First-principles data

We ran DFT-r2SCAN on ZnCo5Ta2B2 (space group P4/mbm) and found that its unit cell volume is 217.2 Å³ and its number of formula units Z is 2. We ran HISS on Cd<sub>3</sub>Hg<sub>2</sub>STe<sub>4</sub> (space group R3m) and found that its unit cell volume (hexagonal axes) is 979.6 Å³ and its number of atoms in the cell is 30. When CdAlCrS<sub>4</sub> (space group Imma) is calculated with DFT-PBE, the unit cell volume (Z = 4) is 552.0 Å³. When KCuNpS<sub>3</sub> (space group Cmcm) is calculated with DFT-r2SCAN, the unit cell volume (24 atoms) is 571.4 Å³ and the volume per atom is 23.81 Å³. When GeHfO<sub>3</sub> (space group P4mm) is calculated with DFT (LDA), the cell volume (Z = 1) is 65.93 Å³. When InCu5Sn2 (space group Amm2) is calculated with MACE-MPA-0 (machine-learned potential), the unit cell volume is 265.6 Å³ and the number of formula units Z is 2. We ran MACE-MPA-0 (machine-learned potential) on TaAu<sub>5</sub> (space group Cmmm) (remark: doubtful: it relaxed to a cell whose proportions differ from the given one's by over 8%) and found that its conventional cell volume (12 atoms) is 215.5 Å³. When C15 NbCo<sub>2</sub> (space group Fd-3m) is calculated with PET-OMat-S (machine-learned potential), the unit cell volume (Z = 8) is 303.5 Å³. We ran DFT-PBEsol on Mg2SbPO6 (space group Cmcm) and found that its unit cell volume is 485.8 Å³ and its number of formula units Z is 4. When C<sub>13</sub>H<sub>16</sub>N<sub>6</sub>O (space group P-1) is calculated with r2SCAN+rVV10, the conventional cell volume is 604.8 Å³ and the number of atoms in the cell is 72. When Ba<sub>2</sub>In<sub>2</sub>O<sub>5</sub> (space group I-42m) is calculated with SevenNet-l3i5 (machine-learned potential), the unit cell volume (18 atoms) is 326.8 Å³ and the volume per atom is 18.15 Å³. When Al<sub>2</sub>PAs (space group R3m) is calculated with GFN1-xTB (tight binding), the cell volume (hexagonal axes) is 257.4 Å³ and the number of formula units Z is 3.